{"formula": "(0 1 0) In2Zr3Te6 surface", "sg": "C2/m", "xc": "DFT (r2SCAN)", "r2SCAN E_ads(H2, molecular) [eV]": -0.19}